Within PET-OMat-S (machine-learned potential), HfMo<sub>4</sub> (R-3m, no. 166) is found to have an elastic stiffness c44 of 97.11 GPa, a Hill-averaged Poisson ratio of 0.328, a polycrystalline longitudinal sound velocity of 5.347 km s⁻¹, a v<sub>t</sub> (polycrystal) of 2.703 km s⁻¹ and a Θ<sub>D</sub> (elastic) of 353.4 K.
Within DFT-r2SCAN, BaIr<sub>2</sub>Ga<sub>3</sub> (Cmcm, no. 63) is found to have a CIE L* of 75, an a* (CIELAB colour) of 1, a CIELAB b* (+ yellow, − blue) of 4 and a C* value in CIELAB color space of 4.
Within r2SCAN+rVV10, C<sub>10</sub>H<sub>12</sub>AgF<sub>4</sub>N<sub>2</sub>NbO<sub>3</sub> (Cmme, no. 67) is found to have a ΔH<sub>f</sub> of -0.8 eV/atom.
monoclinic GeS<sub>2</sub>(001) grown on tetragonal GeO<sub>2</sub>(110) was studied in r2SCAN+rVV10 with HSE06 band edges, where its valence band offset ΔE<sub>v</sub> (positive if lower in GeO<sub>2</sub>) equals 2.02 eV and its conduction band offset ΔE<sub>c</sub> (positive if lower in GeO<sub>2</sub>) equals 1.73 eV.
Within DFT-r2SCAN, Th<sub>4</sub>Ir<sub>7</sub>Cu (R-3m, no. 166) is found to have a bulk modulus B of 203 GPa.
the (100) Li<sub>3</sub>MoN<sub>3</sub> surface (Cc, no. 9) was studied in DFT-r2SCAN, where its specific surface energy equals 0.8 J/m^2.
N incorporated on the S sublattice in Rb<sub>2</sub>Pt<sub>3</sub>S<sub>4</sub> (Fmmm, no. 69) was studied in r2SCAN+rVV10 with HSE06 band edges, where its no-phonon line energy for electron trapping by the defect in charge state 0 equals 1.28 eV, its lattice relaxation energy for electron capture by the 0 charge state equals 0.38 eV, its avg. phonon energy (e⁻ capture at q = 0) equals 61 meV, its classical electron capture barrier ΔE<sub>b</sub> (initial charge 0) equals 0.54 eV, its free-to-bound emission peak (radiative electron capture, initial q = 0) equals 0.90 eV and its full width at half maximum of the emission band at 300 K for electron capture at charge 0 equals 0.39 eV.
IrIBr6 (C2/m) was studied in r2SCAN+rVV10, where its electronic DOS at the Fermi energy equals 0.67 per eV per atom.
InGaS3 (Cmc21) (+1.5% biaxial strain in the (010) plane) was studied in HSE06+D3, where its lowest optical phonon frequency at Γ (imaginary shown as negative) equals 39.97 1/cm.
Within LAK, Ta<sub>3</sub>W<sub>5</sub> (R32, no. 155) (remark: doubtful: it includes the strain energy of another functional's geometry) is found to have a ΔH<sub>f</sub> of 0.1 eV/atom.
Within a learned potential, aluminum silicon lanthanum oxide glass (Si/(Al+Si+La) = 0.46, La/(Al+Si+La) = 0.07) is found to have a dens. of 2.790 g cm⁻³, a number of atoms per unit volume of 72.810 atoms/nm³ and a mean coordination number (CN) of cations of 4.336.
Fr<sub>2</sub>ReBr<sub>6</sub> (Fm-3m, no. 225) was studied in r2SCAN+rVV10, where its effective mass of electrons equals 2.20 m₀.